DFT results

Li2BaSiSe4 in I-42m, no. 121, T/K = 300 / r2SCAN+rVV10 / 100 × F_cubic/F_harmonic at classical thermal displacements: 18 / percentage contribution of four-phonon processes to the scattering of heat-carrying phonons: 7 / Wigner coherence term as a percentage of total κL: 3
Ag2CuInS4 in I-4, no. 82, T/K = 300 / r²SCAN / 100 × F_cubic/F_harmonic at classical thermal displacements: 27 / percentage contribution of four-phonon processes to the scattering of heat-carrying phonons: 25 / Wigner coherence term as a percentage of total κL: 3
Ba2AgSbO6 in I4/m, no. 87, T/K = 300 / r²SCAN / 100 × F_cubic/F_harmonic at classical thermal displacements: 18 / percentage contribution of four-phonon processes to the scattering of heat-carrying phonons: 25 / Wigner coherence term as a percentage of total κL: 17
CoSi3P3 in P2_1, no. 4, T/K = 600 / r²SCAN / 100 × F_cubic/F_harmonic at classical thermal displacements: 19 / percentage contribution of four-phonon processes to the scattering of heat-carrying phonons: 4 / Wigner coherence term as a percentage of total κL: 3
KHSeO3 in P-1, at 300 K / r²SCAN / 100 × F_cubic/F_harmonic at classical thermal displacements: 21
Rb2Cu2TiS4 in P4_2/mcm, no. 132, T/K = 600 / r²SCAN / 100 × F_cubic/F_harmonic at classical thermal displacements: 30 / percentage contribution of four-phonon processes to the scattering of heat-carrying phonons: 23 / Wigner coherence term as a percentage of total κL: 17
BaSn3S6 in P2_1/m, no. 11, T/K = 300 / r2SCAN+rVV10 / 100 × F_cubic/F_harmonic at classical thermal displacements: 19 / percentage contribution of four-phonon processes to the scattering of heat-carrying phonons: 9 / Wigner coherence term as a percentage of total κL: 17
SrBi2O6 in P6_3/mcm, no. 193, T/K = 600 / r²SCAN / 100 × F_cubic/F_harmonic at classical thermal displacements: 22 / percentage contribution of four-phonon processes to the scattering of heat-carrying phonons: 12 / Wigner coherence term as a percentage of total κL: 9
CrGeNbO6 in P42nm, at 300 K / r2SCAN+U / 100 × F_cubic/F_harmonic at classical thermal displacements: 13 / percentage contribution of four-phonon processes to the scattering of heat-carrying phonons: 4 / Wigner coherence term as a percentage of total κL: 4
RaPbSi2O6 in Cmcm, no. 63, T/K = 300 / r²SCAN / 100 × F_cubic/F_harmonic at classical thermal displacements: 13
Sr2Bi2Te5 in P-3m1, no. 164, T/K = 300 / r2SCAN+rVV10 / 100 × F_cubic/F_harmonic at classical thermal displacements: 21 / percentage contribution of four-phonon processes to the scattering of heat-carrying phonons: 8 / Wigner coherence term as a percentage of total κL: 8
Sr6YRh(BO3)6 in R-3, no. 148, T/K = 600 / r²SCAN / 100 × F_cubic/F_harmonic at classical thermal displacements: 19 / percentage contribution of four-phonon processes to the scattering of heat-carrying phonons: 18 / Wigner coherence term as a percentage of total κL: 40
MnAl2SeS3 in P1, no. 1, T/K = 300 / r²SCAN / 100 × F_cubic/F_harmonic at classical thermal displacements: 18 / percentage contribution of four-phonon processes to the scattering of heat-carrying phonons: 7 / Wigner coherence term as a percentage of total κL: 1
BeAl2S4 in I-42m, no. 121, T/K = 300 / r²SCAN / 100 × F_cubic/F_harmonic at classical thermal displacements: 15 / percentage contribution of four-phonon processes to the scattering of heat-carrying phonons: 5 / Wigner coherence term as a percentage of total κL: 0.00
La3CuSnS7 in P6_3, no. 173, T/K = 300 / r²SCAN / 100 × F_cubic/F_harmonic at classical thermal displacements: 19 / percentage contribution of four-phonon processes to the scattering of heat-carrying phonons: 8 / Wigner coherence term as a percentage of total κL: 9
Mg2AsN3 in Cmc2_1, no. 36, T/K = 300 / r²SCAN / 100 × F_cubic/F_harmonic at classical thermal displacements: 14 / percentage contribution of four-phonon processes to the scattering of heat-carrying phonons: 2 / Wigner coherence term as a percentage of total κL: 1